We ran r2SCAN meta-GGA on Sr₅GeSi₂ [I4/mcm] and found that its convex hull distance ΔE_hull is 1 meV/atom, its cohesive energy is 3.33 eV per atom, its DOS(E_F) is 0.28 per eV per atom, its unrenormalized Sommerfeld coefficient γ_0 is 5.28 mJ/(mol K²) and its ρ is 3.62 g/cm3.
We ran r2SCAN meta-GGA on Ca₂VN₃ [C2/c] and found that its vibrational entropy at 50 K is 5.4 J/(mol K), its vibrational entropy at 100 K is 25.2 J/(mol K), its vibrational entropy at 200 K is 73.2 J/(mol K), its vibrational entropy at 298 K is 114.0 J/(mol K), its vibrational entropy at 600 K is 202.8 J/(mol K) and its vibrational entropy at 1000 K is 275.4 J/(mol K).
When Rb₅US₆ [C2/m] is calculated with r2SCAN+rVV10, the convex hull distance ΔE_hull is 70 meV/atom, the cohesive energy is 3.75 eV per atom, the DOS(E_F) is 0.76 per eV per atom, the unrenormalized Sommerfeld coefficient γ_0 is 21.6 mJ/(mol K²), the ρ is 3.68 g/cm3 and the energy of formation including the spin-orbit interaction is -1.383 eV per atom.
We ran r2SCAN meta-GGA on MgRhIrO6 [P-31c] and found that its convex hull distance ΔE_hull is 109 meV/atom, its cohesive energy is 4.70 eV per atom, its DOS(E_F) is 0.53 per eV per atom, its unrenormalized Sommerfeld coefficient γ_0 is 11.16 mJ/(mol K²), its ρ is 7.53 g/cm3 and its energy of formation including the spin-orbit interaction is -1.229 eV per atom.